DFT results

Compound, Symmetry, System, Method, Remark, Surface semilocal electron affinity [eV], Surface semilocal ionisation energy [eV]
orthorhombic magnesium hydride, "Pbca, orthorhombic", (211) facet, r²SCAN+rVV10, -, 2.87, 5.44
Ag3Sc(PO4)2, C2/m, (112) surface, r²SCAN+rVV10, a learned potential puts a cut that couldn't be used 0.06 J/m² lower; the crystal distorts in a learned potential, 3.99, 6.09
NH4BAsO4F, Cc, (010) surface, r²SCAN+rVV10, a learned potential puts a cut that couldn't be used 0.08 J/m² lower, 2.51, 7.98
Tb3NS3, Pnma, (100) surface, r²SCAN+rVV10, 4f levels left out, 3.64, 5.26